First-principles data

Compound, Symmetry, Method, Remark, Result
NiTi2, Cmmm, r2SCAN meta-GGA, -, total magnetic moment 0.00 μB/formula unit
CoRb2Si2O6, C222_1, PBE+U, another spin order may be lower, M_tot per f.u. 3.00 μ_B
MnHgS2, P-4m2, r2SCAN meta-GGA, -, net moment 0.00 μB/formula unit
Ga2TiHf, I4_1md, r2SCAN meta-GGA, -, total spin moment 0.00 μB per formula unit